DFT results

HfTaIr4Zn2 [P4/mmm] by HISS => density of electronic states g(E) within roughly 0.2 eV on either side of the Fermi level 0.205 states/eV per atom
MoNb4Sb4 (110) [I4/m, no. 87], Sb termination above Nb by r2SCAN => workfunction 4.08 eV
YGeNO2 [Imma, no. 74] by r2SCAN+rVV10 => harmonic mean of the directional hole effective masses 0.755 m_0
Ni4HfP2 (110) [P4_2/mnm, no. 136], 2 Ni termination above 2 Ni and P by r2SCAN => workfunction 4.41 eV
Al2Ga2Y3N7 [R3m, no. 160] by HSE06 => computed energy band gap 1.43 eV
BiOSe [I4/mmm], (101) surface, ending in Bi over O, from the bulk band edges by HSE06 => CBM depth below vacuum 3.33 eV
Cr2PbK2O8 (0001) [R-3m, no. 166], K termination above 3 O by r2SCAN => surface energy per unit area 0.28 J m⁻²
CuLa3GeSe7 [P6_3, no. 173], Cu on the La site, in the growth that favours it most by r2SCAN+rVV10 with HSE06 band edges => formation energy at the VBM for charge state +1 2.22 eV, formation energy at the VBM for charge state -1 2.53 eV, formation energy at the VBM for charge state -2 3.35 eV
Mn2PtSc3 [P4/mmm, no. 123] by r2SCAN => compression modulus 80 GPa
NaCrVSe4 [Pm] by r2SCAN+SOC => spin magnetization 0.29 T
BiNi2Sb [Amm2, no. 38] by r2SCAN => enthalpy of formation 0.04 eV/atom
ScBa2HO3 [P4/nmm, no. 129] by r2SCAN => hole eff. mass (ab plane) 2.0 m_0, mh* (∥ c) 5.5 m_0
Ti4TaIr5 [P4/mmm] by r2SCAN => electric field gradient Vzz at Ta 1.12 ×10²¹ V/m², (Vxx − Vyy)/Vzz at the Ta site 0.00, size of the Ta NMR quadrupolar coupling CQ 86.2 MHz, highest Ta NQR frequency 18.5 MHz
hexagonal YSi2(11-20)/hexagonal InN(10-10) by r2SCAN+rVV10 (remark: this method failed a lab check: work of separation) => W_sep 1.70 J m⁻²
CeRb2Br4F2 [C2/m, no. 12] by r2SCAN+rVV10 => E above hull 67 meV atom⁻¹, cohesion energy 4.02 eV/atom, crystallographic density Dx 4.14 g/cc
Fm-3m YSb(100) on Fm-3m K2PtCl6(100) by r2SCAN+rVV10 (remark: this method failed a lab check: work of separation) => W_sep 0.209 J m⁻²